Calculated properties

r2SCAN gives hydrogen in an interstitial position in scandium aluminum oxide Sc₇Al₉O₂₄ (#8) (remark: may include the filling of a band) a single-atom hydrogen binding energy in the host of -3.16 eV.